With r²SCAN, we obtain for K2LaTa5O15 in P4/mbm (remark: has imaginary modes; without LO-TO splitting) a maximum zone-center phonon frequency (no LO-TO splitting) of 951 cm-1.
With r²SCAN, we obtain for Gd2SiO4Te in Pbcm (remark: without LO-TO splitting) a maximum zone-center phonon frequency (no LO-TO splitting) of 943 cm-1.
With HSE, we obtain for ThSiSe in I4/mmm (+4.5% shear strain between [110] and [001]) (remark: without LO-TO splitting) a maximum zone-center phonon frequency (no LO-TO splitting) of 328 cm-1.
Calculations on Cd4MnPd5 in P4/mmm with GGA-PBEsol (remark: not the ground state; without LO-TO splitting) yield a maximum zone-center phonon frequency (no LO-TO splitting) of 233 cm-1.